tetragonal AgAlS2(103) on a tetragonal CuAlSe2(103) substrate, lattice match 2; r²SCAN+rVV10; separation work: 1.76 J m⁻²; smallest atom-to-atom distance between the two slabs: 2.27 Å; potential step due to the interface dipole: 0.43 eV
rhombohedral BaTiO3(11-20) on a hexagonal CaIn2P2(10-10) substrate; r²SCAN+rVV10; separation work: 0.51 J m⁻²; shortest nearest-neighbour distance across the interface: 2.20 Å; interfacial dipole shift: -0.30 eV
Bi(0001) coating on YF3(111) (β-YF3 structure); r²SCAN+rVV10 (remark: this method failed a lab check: a work of adhesion's change between two substrates); ideal work of separation (W_sep): 0.28 J m⁻²; adhesion energy Wad (capped at twice the metal's surface energy): 0.28 J m⁻²; contact angle: 95 °
trigonal SnS2(0001) on a hexagonal InN(0001)A substrate; r²SCAN+rVV10; separation work: 1.06 J m⁻²; shortest nearest-neighbour distance across the interface: 1.57 Å
P21/c Ca3WO6(010) on F-43m SiGe(110); r²SCAN+rVV10; separation work: 1.77 J m⁻²; shortest nearest-neighbour distance across the interface: 1.70 Å; interfacial dipole shift: -1.91 eV
Rh(111) coating on CdF2(110) (fluorite structure); r²SCAN+rVV10 (remark: this method failed a lab check: a work of adhesion's change between two substrates); ideal work of separation (W_sep): 1.19 J m⁻²; adhesion energy Wad (capped at twice the metal's surface energy): 1.19 J m⁻²; contact angle: 124 °